DFT results

compound	space group	theory	volume of the conventional unit cell [Å³]	number of atoms in the cell
HfTiNb2N4	P2/m	PET-OMat-S (machine-learned potential)	86.95	8